Calculated properties

Task: estimate the r2SCAN result for Al2Ga5Mg5 (C2/m).
Answer: spectral extent of optical hyperbolicity 0.00 eV and interband ε2 averaged over 800–2500 nm 70

Q: What does r2SCAN+U give for Mn4OF6 (P6_3mc)?
A: The energy above the convex hull is 53 meV atom⁻¹ and the ρ_calc is 4.53 g/cm^3.

Q: What does r2SCAN give for TiAgAu2 (P4/mmm)?
A: The Ti magnetic moment is 0.77 Bohr magnetons.

Task: estimate the r2SCAN+rVV10 result for CoLa4N (C2/m).
Answer: EFG tensor eigenvalue Vzz for Co 8.25 ×10²¹ V/m², asymmetry parameter of the electric field gradient at Co 0.28, modulus of the cobalt nuclear quadrupole coupling e²Qq/h 83.7 MHz, maximum cobalt nuclear quadrupole resonance (NQR) frequency 17.8 MHz, EFG tensor eigenvalue Vzz for N -2.89 ×10²¹ V/m² and asymmetry parameter of the electric field gradient at N 0.10

Q: What does PBEsol give for PtScMg (Cmcm)?
A: The lowest zone-center optical phonon frequency (negative if imaginary) is 67.71 1/cm, the λep is 0.338 and the conduction-electron mean free path at 300 K is 6.539 nm.

Task: estimate the HISS result for a W-for-Mo substitution in Al4Ni2MoTi (Pmm2) (1 in 4).
Answer: mean density of states in a window of roughly ±0.4 eV centred on EF 0.366 states/eV per atom

Q: What does r2SCAN give for IrRuBaB2 (I-4m2)?
A: The small-sphere absorption in water over the 400–700 nm range is 13 μm²/μm³ and the small-sphere absorption in water over the 700–1350 nm range is 8.0 μm²/μm³.

Q: What does SG4 give for an Au3Pd8(1 0 0) slab (C2/m) (8.5 Å film) (remark: doubtful: it includes the strain energy of another functional's geometry)?
A: The specific surface energy is 1.90 J/m2.

Task: estimate the r2SCAN+rVV10 result for P6/mmm YbSi2(11-20) on Pm-3m MgAu(111).
Answer: ideal work of separation (W_sep) 1.77 J/m2, shortest interfacial contact distance 2.41 Å and ΔΦ (YbSi2 relative to MgAu) -0.355 eV

Task: estimate the r2SCAN+rVV10 result for C8H16Cl2N4O2 (P2_1).
Answer: V/N 9.0 A^3/atom

Q: What does PBEsol+SOC give for SnCo2Ca2Si (P4mm) (1 + 1 superlattice)?
A: The mean density of states in a window of roughly ±0.4 eV centred on EF is 0.789 states/eV per atom.

Task: estimate the r2SCAN+rVV10 result for Pm-3m TiRu(110) on R-3m PtTe(0001).
Answer: ideal work of separation (W_sep) 2.15 J/m2, shortest interfacial contact distance 2.58 Å and ΔΦ (TiRu relative to PtTe) -0.23 eV

Task: estimate the r2SCAN shifted to the HSE06 gap result for MnLi2GeSe4 (Pmn2_1).
Answer: calculated absorption onset energy minus bandgap 0.07 eV, photon energy at which the direct absorption coefficient reaches 10 μm⁻¹ 2.85 eV, direct optical absorption coefficient α at λ = 589 nm 0.00 per μm and ideal solar cell efficiency for a 0.5 μm thick absorber with direct absorption only 8.9 %

Q: What does r2SCAN give for Rb2F13 (P-1)?
A: The effective density of states at the valence band edge at 300 K is 7.6e+20 per cm³, the ΔE to next VB (same spin) is 0.00 eV and the separation of the valence-band edges of the two spin channels is 0.06 eV.

Task: estimate the GLLB-SC result for Zn3Cd2SnTe6 (P3m1).
Answer: hole effective mass mh* harmonically averaged over directions 0.563 m_e

Task: estimate the PBEsol result for In2CuCo2 (I4/mmm) (+2.4% uniaxial strain along [100]).
Answer: V/N 14.6 A^3/atom

Q: What does r2SCAN give for Sr(PF6)F (P-1)?
A: The C11 is 80.9 GPa, the C12 is 22.6 GPa, the C13 is 9.0 GPa, the C22 is 65.8 GPa, the C23 is 39.2 GPa and the C33 is 49.6 GPa.

Q: What does r2SCAN give for C substituting for N (next to 1 Hf, 4 Ti and 1 Zr) in HfZrTi3N5 (I4mm) (4% C)?
A: The lattice parameter a is 3.104 Å, the c-axis lattice parameter is 22.00 Å, the avg. dopant–NN distance (6 neighbors) is 2.158 Å and the relative variation of the volume per atom is 0.329 %.

Q: What does r2SCAN give for the (10-11) surface of TaN (P-62m) (ending in N over Ta)?
A: The electron work function is 4.01 eV.
Experimentally, TaN (phase not stated) has a work function of 4.3 eV (film, approximate, gate metal).

Task: estimate the r2SCAN+rVV10 result for ScCsGeCl6 (P312).
Answer: modulus of the scandium nuclear quadrupole coupling e²Qq/h 0.842 MHz, maximum scandium nuclear quadrupole resonance (NQR) frequency 0.180 MHz, EFG tensor eigenvalue Vzz for Ge 0.22 ×10²¹ V/m², asymmetry parameter of the electric field gradient at Ge 0.00, modulus of the germanium nuclear quadrupole coupling e²Qq/h 1.02 MHz and maximum germanium nuclear quadrupole resonance (NQR) frequency 0.170 MHz

Task: estimate the r2SCAN result for Ga9Co4Zr11 (Cmmm).
Answer: Zr 4d orbital occupancy per atom 3.1, normalized first moment of the occupied Zr 4d projected density of states about EF -2.25 eV, Co 3d orbital occupancy per atom 7.9, normalized first moment of the occupied Co 3d projected density of states about EF -2.07 eV, Ga 4s orbital occupancy per atom 1.1 and normalized first moment of the occupied Ga 4s projected density of states about EF -7.00 eV

Task: estimate the r2SCAN+rVV10 with HSE06 band edges result for a vertical WSi2N4/MoTeS heterostructure of monolayers.
Answer: electron barrier from MoTeS into WSi2N4 1.820 eV

Q: What does MACE-MPA-0 (machine-learned potential) give for ScYGe2O7 (C2) (-1.6% biaxial strain in the (001) plane)?
A: The V/N is 13.3 A^3/atom.

Q: What does r2SCAN give for Pt4CoCa2Ge3 (P-4m2)?
A: The maximum sphere-projected spin moment is 2.07 Bohr magnetons.